Calculated properties

formula; symmetry; theory; result
tetragonal CuZr2Sb3; P-4m2, no. 115; PBEsol+SOC; "ρ (I ∥ a) at 300 K 34 μΩ·cm; electrical resistivity along the c axis at 300 K 130 μΩ·cm"
tetragonal NbTaY2Si2; P-4m2, no. 115; PBEsol; "ρ (I ∥ a) at 300 K 31 μΩ·cm; electrical resistivity along the c axis at 300 K 45 μΩ·cm"
tetragonal SnZrTe; P4/nmm, no. 129; r2SCAN; "ρ (I ∥ a) at 300 K 23 μΩ·cm; electrical resistivity along the c axis at 300 K 220 μΩ·cm"
stumpflite (PtSb); -; r2SCAN; "ρ (I ∥ a) at 300 K 17 μΩ·cm; electrical resistivity along the c axis at 300 K 21 μΩ·cm"
hexagonal NiMoP2; P6_3/mmc, no. 194; r2SCAN; "ρ (I ∥ a) at 300 K 22 μΩ·cm; electrical resistivity along the c axis at 300 K 21 μΩ·cm"
tetragonal Ga6PdLa; P4/mmm, no. 123; r2SCAN; "ρ (I ∥ a) at 300 K 20 μΩ·cm; electrical resistivity along the c axis at 300 K 45 μΩ·cm"
Hf2Al; I4/mcm; r2SCAN; "ρ (I ∥ a) at 300 K 66 μΩ·cm; electrical resistivity along the c axis at 300 K 30 μΩ·cm"
orthorhombic GaTi4N2; Cmcm, no. 63; r2SCAN; "ρ (I ∥ a) at 300 K 19 μΩ·cm; ρ (I ∥ b) at 300 K 77 μΩ·cm; electrical resistivity along the c axis at 300 K 53 μΩ·cm"